Calculated properties

Q: What does rev-vdW-DF2 give for a (11-20)-oriented surface of SrPtSb [P-6m2] (film 6.8 angstroms in thickness)?
A: The electron work function is 3.92 eV.

Q: What does r2SCAN+rVV10 give for orthorhombic SrCO3(101) grown on X1-La2SiO5(100)?
A: The interface separation energy is 1.04 J/m2, the minimum distance across the interface d_min is 2.43 angstrom and the interface dipole (ID) is 0.19 eV.

Task: estimate the r2SCAN with HSE06 band edges result for F(O) in BaTi4O9 [Pmmn] (Wyck. 4e, frac. coords [0.25, 0.6, 0.94]) (remark: further charges may be stable).
Answer: PL band width W(300 K) for hole capture by the 0 state 0.65 eV

Task: estimate the r2SCAN with HSE06 band edges result for Mg(Nd) in NdMoO4Br [P-1] (2i site, fractional coordinates 0.14, 0.13, 0.73, growth regime where this defect forms most readily) (remark: further charges may be stable).
Answer: defect formation energy E^f for a mid-gap Fermi level 2.00 eV

Q: What does PBEsol give for In4BAs2PSb2 [Cm] (-1.6% biaxial strain in the (001) plane)?
A: The lowest ω_opt(Γ) (< 0 if imaginary) is 24.37 cm⁻¹.

Task: estimate the PBEsol+U+V result for BaFe2O4 [Cmc21] (element: Fe).
Answer: average U value from linear response theory 6.26 eV, mean linear-response V (metal–ligand) 1.48 eV and d-orbital contribution to the valence band maximum from PBEsol+U+V 13 %

Task: estimate the r2SCAN result for La3Hg2 [I4/mmm].
Answer: density of states at the Fermi level with spin-orbit coupling 0.92 per eV per atom

Q: What does derived from diffusion Monte Carlo on cohesion (with LDA's fixed nodes) and from the RPA on formation and cohesion (on r2SCAN's orbitals) give for Sr3Al2O6 [I4/mmm]?
A: The RPA underestimation of the cohesive energy is 0.26 eV atom⁻¹.

Task: estimate the DD-RSH-CAM with spin-orbit coupling result for wurtz-stannite Ag2HgGeS4 [Pmn21].
Answer: calculated DD-RSH-CAM E_g(min. direct) − E_g(fundamental) 0.00 eV

Task: estimate the r2SCAN result for NiRh2 [P4/nmm].
Answer: mean atomic volume 12.8 Å^3/atom

Q: What does r2SCAN+rVV10 give for La6Sb3As2P [C2/m]?
A: The C46 is -9.8 GPa.

Task: estimate the r2SCAN result for Mg2Ni3Zn [P63/mmc].
Answer: absorption cross section per particle volume (C_abs/V) for a small sphere immersed in water, 400 to 700 nm 21 μm²/μm³ and absorption cross section per particle volume (C_abs/V) for a small sphere immersed in water, 700 to 1350 nm 4.1 μm²/μm³

Q: What does PBEsol give for Sr2NaO2I [R-3m] (at the lattice parameters of Sr2AgO2I)?
A: The mean nearest-neighbor separation is 2.414 angstrom and the ⟨d_NN⟩ (Na site, 2-fold coordination) is 2.106 angstrom.

Q: What does r2SCAN+SOC give for Ba2AuCu [R3m] ([1-100] axis strained uniaxially by +2.4%)?
A: The calculated energy gap is 0.00 eV.

Q: What does r2SCAN give for ZrIrSi [Pnma]?
A: The bulk elastic modulus is 215 GPa.

Task: estimate the r2SCAN+rVV10 result for P42/mnm NiF2(100) on Fm-3m SnTe(110).
Answer: interface separation energy 0.87 J/m2, minimum distance across the interface d_min 2.35 angstrom and interface dipole (ID) 1.34 eV

Q: What does r2SCAN give for NbRhPdCu [I-4m2]?
A: The G is 81.8 GPa, the modulus of elasticity is 218 GPa, the Poisson's ratio is 0.34, the density is 10.6 g/cm^3, the bulk modulus is 221 GPa and the universal anisotropy index A^U is 1.1.

Q: What does r2SCAN give for Mn3Co4Ge6 [Cmm2]?
A: The PDOS(E_F) of manganese 3d orbitals per eV per atom of Mn is 0.38, the PDOS(E_F) of cobalt 3d orbitals per eV per atom of Co is 0.40, the PDOS(E_F) of germanium 4s orbitals per eV per atom of Ge is 0.013 and the PDOS(E_F) of germanium 4p orbitals per eV per atom of Ge is 0.11.

Task: estimate the r2SCAN result for Sc2Zn16Ge [R3m].
Answer: average Bader volume of Sc 12.8 Å3, average Bader volume of Zn 15.1 Å3 and average Bader volume of Ge 20.2 Å3

Q: What does HSE06+D3(BJ) give for Zr3SeS2H3Cl3 [Cm]?
A: The mean atomic volume is 16.4 Å^3/atom.

Task: estimate the LDA result for ZnHg3Se4 [P-43m].
Answer: mean atomic volume 26.2 Å^3/atom

Q: What does PBEsol give for LaLu2NbO7 [Cmcm]?
A: The formation energy from the elements is -3.42 eV atom⁻¹.

Task: estimate the r2SCAN+rVV10 result for FrCl8 [C2/m].
Answer: smallest chlorine–chlorine separation d_min 2.04 angstrom and nearest-neighbour Fr–Cl distance 3.42 angstrom

Task: estimate the r2SCAN shifted to the HSE06 gap result for Y2CrO6 [C2/c].
Answer: static refractive index n(0) 2.22, high-frequency relative permittivity 4.94, optical constant n at 589 nm 2.32, long-wavelength Δn 0.050, birefringence at a wavelength of 589 nm 0.079 and Abbe number (ν_d) 15

Q: What does r2SCAN give for Ta6AlSn [Pm-3]?
A: The optical reflectivity R at 450 nm is 54 %, the optical reflectivity R at 550 nm is 58 %, the optical reflectivity R at 633 nm is 56 % and the optical reflectivity R at 650 nm is 56 %.

Task: estimate the HSE06 result for K2Ag2SrCl6 [C2/m].
Answer: calculated energy gap 4.41 eV

Task: estimate the MACE-MPA-0 (machine-learned potential) result for TiNb2TaC4 [P2/m] ([100]–[010] shear strain: +1.2%).
Answer: strain energy 0.986 meV per atom and shear component of the stress tensor 2.385 GPa

Task: estimate the r2SCAN result for NaCd2GaF8 [Cmmm].
Answer: energy separation between the two highest valence bands 0.09 eV

Q: What does r2SCAN give for PdCu2In [P4/mmm]?
A: The a is 3.899 angstrom, the c-axis lattice parameter is 3.828 angstrom, the density is 9.938 g/cm^3 and the mean nearest-neighbor separation is 2.732 angstrom.

Q: What does LDA (VWN) give for GaP [P42/mnm]?
A: The calculated energy gap is 0.98 eV.
Measurements on GaP (F-43m) find a band gap of 2.24 eV (p-type).

Task: estimate the r2SCAN on a learned potential's paths result for Ba migration by the vacancy mechanism in Ba5Nb4O15 [P-3m1] (charge: 2, path: the easiest).
Answer: migration energy barrier 1.13 eV

Q: What does r2SCAN give for padmaite (BiPdSe)?
A: The bulk elastic modulus is 87 GPa.